{"formula": "ZnTe", "sg": "P63mc", "xc": "HSE06", "calculated lowest direct band-gap energy E_dir [eV]": 2.263, "measured": "ZnTe (zinc blende, F-43m): band gap = 2.25 eV"}
{"formula": "monoclinic In2Al2Ga2Te5Se", "sg": "Cm", "case": "+1.5% uniaxial strain along [010]", "xc": "HSE06+D3", "volume [Å³/atom]": 32.2}
{"formula": "orthorhombic V9GaGe2", "sg": "Pmmm", "xc": "r2SCAN", "density of electronic states at εF [per eV per atom]": 1.24}
{"formula": "tetragonal U2Ni2Sn(100)", "sg": "P4/mbm", "case": "10.0 Å film", "xc": "r2SCAN", "remark": "doubtful: the cell isn't fully relaxed", "magnetic moment per atom [μ_B/atom]": 0.83}
{"formula": "tetragonal Li2Cd2Ag", "sg": "P4/m", "case": "1 + 1 superlattice", "xc": "rSCAN", "density of states within about 0.4 eV of the Fermi energy [states/eV per atom]": 0.300}
{"formula": "hexagonal Sc3(SeO3)4F", "sg": "P6_3", "xc": "r2SCAN", "Pugh's ductility index (B/G)": 1.62, "longitudinal sound velocity [km s⁻¹]": 5.06, "shear-wave speed cs [km s⁻¹]": 2.95, "average acoustic velocity [km s⁻¹]": 3.27, "θ_Debye [K]": 407, "lower limit of lattice thermal conductivity [W/m·K]": 1.1}
{"formula": "MoC", "sg": "Cmcm", "case": "on the lattice of MoB", "xc": "HSE06", "frequency of the lowest Γ-point optical mode (negative values denote imaginary frequencies) [1/cm]": 127.8}
{"formula": "orthorhombic tin monoxide (SnO)", "sg": "Pmn2_1", "case": "Sn_i defect", "xc": "r2SCAN+rVV10 with HSE06 band edges", "remark": "further charges may be stable", "unpaired electron number in the q = +2 state": 0.00, "unpaired electron number in the q = +1 state": 1, "unpaired electron number in the q = 0 state": 0.00}